Calculated properties

DFT (PBEsol) run on HfTa4C5 (C2/m) finished: cell volume V (Z = 2) = 223.2 Å³
MACE-MPA-0+D3(BJ) (machine-learned potential) run on gold monochloride (P6_3mc) finished: cell volume V = 93.62 Å³, number of formula units Z = 2
PET-OMat-S (machine-learned potential) run on MgSnV2O8 (Amm2) finished: cell volume V = 302.9 Å³, number of atoms in the cell = 24, volume per atom = 12.62 Å³
DFT (PBE) run on barium carbonate (Pnma) finished: cell volume V = 345.7 Å³, number of atoms in the cell = 20, volume per atom = 17.28 Å³
DFT (PBEsol) run on Ag4TiTe4 (I-42m) finished: cell volume V = 503.8 Å³, number of formula units Z = 2
MEAM (force field) run on Fe3CoMn2 (P4/mmm) finished: cell volume V (Z = 1) = 71.21 Å³
r2SCANh run on GaCu16B15Se32 (I-4) finished: cell volume V = 2194 Å³, number of atoms in the cell = 128
revPBE+D3(BJ) run on delafossite CuInO2 (R-3m) finished: cell volume V (hexagonal axes, 12 atoms) = 165.0 Å³
PET-OMAD-S (machine-learned potential) run on SnCSi10 (C222) finished: cell volume V (24 atoms) = 451.6 Å³
DFT (PBEsol) run on NbCo3Al2 (P4/mmm) finished: cell volume V = 72.14 Å³, number of atoms in the cell = 6
vdW-DF3-opt1 run on cobalt disilicide (I4/mcm) finished: cell volume V = 143.7 Å³, number of atoms in the cell = 12, volume per atom = 11.98 Å³
hybrid DFT (HSE06) run on CdAgPdHf (F-43m) finished: cell volume V = 290.1 Å³, number of atoms in the cell = 16